Computed values

| compound | space group | case | expt. | method | remark | result |
|---|---|---|---|---|---|---|
| IrCo$_3$Th$_8$Se$_4$ | R$\bar{3}$m, rhombohedral | - | - | r2SCAN+rVV10 | - | theoretical electronic band gap E$_g$ with SOC included 0.00 eV |
| Sn$_3$PtS$_8$ | R$\bar{3}$m, rhombohedral | T = 300 K | - | r2SCAN+rVV10 | - | κ-weighted median phonon group velocity for transport along the most conductive direction 2.7 km/s; κ-weighted median phonon lifetime for transport along the most conductive direction 25 ps |
| C15H10KNO5 | P21 | - | - | r2SCAN+rVV10 | - | C44 5.1 GPa; C55 16.4 GPa; C66 5.6 GPa; C15 -4.7 GPa; C25 -2.3 GPa; C35 -5.7 GPa |
| YAgF4 | I41md | - | - | r²SCAN | - | density of states effective mass for electrons 0.64 mₑ; N$_c$ at 300 K 1.3e+19 per cm³; gap to the next-higher conduction band 2.69 eV; effective hole mass 14 mₑ; valence-band density-of-states effective mass 16 mₑ; effective density of states in the valence band at 300 K 1.6e+21 per cm³ |
| Ba(O2)F3 | P-1 | - | - | r2SCAN+rVV10 | - | effective electron mass at 4° to the b* axis 20 mₑ |
| Sr$_3$O$_5$C | I4/mcm, tetragonal | oxygen vacancy, position 16l, fractional coordinates 0.12, 0.62, 0.33, optimal growth conditions for incorporating the defect | - | r2SCAN with HSE06 band edges | further charges may be stable | formation energy for E$_F$ in the middle of the band gap 2.26 eV |
| NaPt2Se3 | P63mc | - | - | r²SCAN | - | B/G 2.20; longitudinal sound velocity 2.75 km/s; transverse wave speed c$_T$ 1.46 km/s; average sound velocity 1.63 km/s; θ$_D$ 171 K; lower limit of lattice thermal conductivity 0.39 W/(m K) |
| Sr2CuO2I2 | I4/mmm | at 600 K | - | r2SCAN+rVV10 | - | lattice thermal conductivity along the a axis within a single 100 nm grain 1.9 W/(m K); lattice thermal conductivity κ$_L$ of an individual 100 nm crystallite along the b axis 1.9 W/(m K); lattice thermal conductivity along the c axis within a single 100 nm grain 0.26 W/(m K) |
| SnGaBr$_3$ | R3c, rhombohedral | - | - | r2SCAN+rVV10 | - | mean atoms-in-molecules (AIM) basin volume for Ga 27.2 Å3; mean atoms-in-molecules (AIM) basin volume for Sn 27.3 Å3; mean atoms-in-molecules (AIM) basin volume for Br 37.0 Å3 |
| CuCaO$_2$ | Cmmm, orthorhombic | - | - | r²SCAN | - | mean atoms-in-molecules (AIM) basin volume for Ca 11.1 Å3; mean atoms-in-molecules (AIM) basin volume for Cu 11.1 Å3; mean atoms-in-molecules (AIM) basin volume for O 12.3 Å3 |
| Sr2PdTiO6 | I4/m | - | - | r²SCAN | - | density of states effective mass for electrons 1.7 mₑ; N$_c$ at 300 K 5.5e+19 per cm³; gap to the next-higher conduction band 0.08 eV; effective hole mass 2.7 mₑ; valence-band density-of-states effective mass 9.3 mₑ; effective density of states in the valence band at 300 K 7.1e+20 per cm³ |
| Na3SrNp2S6 | C2/m | - | - | r²SCAN | - | size of the spin moment per neptunium atom with spin-orbit interaction included 3.14 Bohr magnetons; net spin magnetic moment including spin–orbit interaction 6.73 μB per formula unit |
| Sr$_2$CmRuO$_6$ | P2$_1$/c, monoclinic | - | - | r2SCAN shifted to the HSE06 gap | - | theoretical absorption edge offset above E$_g$ 0.09 eV; direct-transition absorption onset at α = 10 × 10⁴ cm⁻¹ 1.85 eV; 589 nm absorption coefficient due to k-conserving transitions 19 per μm; photovoltaic efficiency limit of a 0.5 μm film from direct optical transitions 27.6 % |
| KCaN$_3$H$_6$ | P2$_1$/c, monoclinic | - | - | r²SCAN | - | C46 -2.4 GPa |
| anatase titanium dioxide | I4$_1$/amd, tetragonal | - | smallest direct gap 3.5 eV (anatase) | PBEsol | - | theoretical E$_g$ (direct) 2.414 eV |
| LuHPo | P$\bar{6}$m2, hexagonal | - | - | r²SCAN | - | in-plane (ab) electron effective mass 0.40 mₑ; effective mass of electrons along the crystallographic c axis 0.23 mₑ |
| C$_8$H$_{16}$Au$_2$N$_8$Zn | C2/m, monoclinic | - | - | r2SCAN+rVV10 | - | vibrational free energy at 50 K 206 meV per atom; vibrational free energy at 100 K 204 meV per atom; vibrational free energy at 200 K 195 meV per atom; vibrational free energy at 298 K 183 meV per atom; vibrational free energy at 600 K 122 meV per atom; vibrational free energy at 1000 K 3 meV per atom |
| PdSnSe4 | - | sheet | - | vdW-DF-C09 | - | E$_{vac}$ − E$_{CBM}$ 5.20 eV |
| ZnGdAsO | P4/nmm, tetragonal | - | - | r²SCAN | - | energy separation to the next valence band of the same spin 0.00 eV |
| RuMg$_2$Y$_2$ | I4/mmm, tetragonal | - | - | r²SCAN | - | D(E$_F$) 0.47 per eV per atom |
| Cd$_5$HgO$_6$ | C2/m, monoclinic | n-type conduction | - | r2SCAN+SOC | The undoped crystal's own electrons and holes change the coefficient by 10 μV/K or more up to 10²⁰ per cm³ at 300 K, up to 10²⁰ at 600 K and up to 10²⁰ at 900 K, and the second set's often at heavier doping and lower temperature too. Those values, of which some even have their sign reversed, hang on the overlap, and on giving electrons and holes the same relaxation time. r2SCAN can close a real gap | maximum S²σ/τ at 300 K 0.85 ×10¹⁰ W/(m K² s); maximum S²σ/τ at 600 K 2.1 ×10¹⁰ W/(m K² s); maximum S²σ/τ at 900 K 4.4 ×10¹⁰ W/(m K² s) |
| U$_2$NiO$_6$ | P321, trigonal | - | - | r2SCAN+U | - | ω$_{max}$ 740 cm-1; mean vibrational frequency 305 cm-1; Debye temperature from the mean lattice vibrational frequency 585 K; largest phonon band gap 105 cm-1; zero-point energy correction 56.7 meV per atom; gravimetric heat capacity at constant volume (298 K) 0.291 J/g·K |
| falottaite (MnC2O4·3H2O) | - | - | - | r2SCAN+U+rVV10 | - | largest sphere-integrated spin magnetisation 4.26 Bohr magnetons; relative energy of the lowest-lying non-altermagnetic spin structure (lowest altermagnet taken as zero) -5.0 meV per magnetic atom |
| BiScB$_2$O$_6$ | R$\bar{3}$, rhombohedral | T = 600 K | - | r²SCAN | - | a-axis lattice thermal conductivity 2.9 W/(m K); lattice thermal conductivity along the b axis 2.9 W/(m K); κ$_L$ along c 2.1 W/(m K) |
| KUCl6 | C2 | - | - | r2SCAN+U | - | E$_f$ -1.99 eV atom⁻¹ |
| Ga$_3$MgSc$_5$ | P6$_3$/mcm, hexagonal | - | - | r²SCAN | - | Fermi-level DOS projected onto Sc 3d orbitals (per eV per Sc atom) 0.81; Fermi-level DOS projected onto Ga 4s orbitals (per eV per Ga atom) 0.004; Fermi-level DOS projected onto Ga 4p orbitals (per eV per Ga atom) 0.13 |
| Rb3K(O2)4 | I-42m | - | - | r²SCAN | - | energy separation to the next valence band of the same spin 0.03 eV |
| 9R-silicon | R$\bar{3}$m, rhombohedral | - | Si (Fd-3m): cohesive energy 450 kJ/mol (heat of vaporisation); Si (phase not stated): density 2.33 g/cm³ (77 K) | r²SCAN | - | ρ$_{calc}$ 2.31 g/cc; decomposition energy (negative if stable) 7 meV per atom; atomization energy per atom 4.66 eV atom⁻¹ |
| Sm on a 4H-SiC(000$\bar{1}$) substrate | - | - | - | r2SCAN with HSE06 band edges | this method failed its lab check; 4f levels left out | E$_c$ − E$_F$ at the interface 1.88 eV; E$_F$ − E$_v$ at the interface 1.25 eV |
| GaInCu$_2$Se$_2$Te$_2$ | C2, monoclinic | ε$_{biax}$ = -3% in the (001) plane | - | r²SCAN | - | lowest zone-centre optic mode frequency (negative when imaginary) 51.76 cm-1 |
| Bi$_3$O$_2$S$_3$ | I4/mmm, tetragonal | - | - | GW (G0W0@r2SCAN) | - | theoretical bandgap 0.96 eV |
| m-hafnia | - | sulfur–tantalum complex (S$_{O}$–Ta$_{Hf}$) | - | HSE06 | the host may rearrange around S_O–Ta_Hf(+7); S_O–Ta_Hf(+7) may not be converged; a level of S_O–Ta_Hf may be missing; shallow levels aren't counted | maximum stable charge 7 e |